DFT results

With r2SCAN+rVV10, we obtain for the IrTe$_2$/single-layer GaS junction a unrelaxed work of separation of 0.253 J/m², a spacing of 3.46 Å, a work function of the contact of 5.11 eV and a change of vacuum level on adding the sheet of -0.329 eV.